Formula  Symmetry  Theory  Logarithmic derivative of the magnetic moment with respect to volume  Inverse volume compressibility [GPa]
LaCo<sub>8</sub>P<sub>5</sub>  #59  r²SCAN  2.48  183